First-principles data

Ba24In15BiP32 (space group P1) | HSEsol | volume of the conventional unit cell (Z = 1) 2120 Å³
YLuO3 (space group P-3m1) | PBE | volume of the conventional unit cell (Z = 2) 132.1 Å³
CuMnO2 (space group C2/m) | r²SCAN+U+rVV10 | volume of the conventional unit cell (Z = 2) 91.52 Å³ | volume per atom 11.44 Å³
MgZrF6 (space group Fm-3m) | r²SCAN | volume of the conventional unit cell (Z = 4) 505.9 Å³
ZrSe5 (space group Cmcm) | LDA | volume of the conventional unit cell (Z = 4) 594.3 Å³ | volume per atom 24.76 Å³
B8As7P (space group P3m1) | r²SCAN | volume of the conventional unit cell 214.8 Å³ | number of atoms in the cell 16
Cu3VSeS3 (space group R3m) | PBEsol | volume of the conventional unit cell (hexagonal axes, Z = 3) 463.8 Å³
Sn5GeSiC3 (space group Cm) | PBEsol | volume of the conventional unit cell (Z = 2) 398.7 Å³
KLaHfSnO6 (space group P4mm) | MACE-MPA-0 (machine-learned potential) | volume of the conventional unit cell 138.8 Å³ | number of atoms in the cell 10
YScSn (space group I4/mmm) | PBEsol | volume of the conventional unit cell 307.8 Å³ | number of formula units Z 4 | volume per atom 25.65 Å³
NaAlSiS4 (space group I222) | r²SCAN | volume of the conventional unit cell 327.2 Å³ | number of formula units Z 2
beta1-NiZn (space group P4/mmm) | PBE | volume of the conventional unit cell 24.24 Å³ | number of formula units Z 1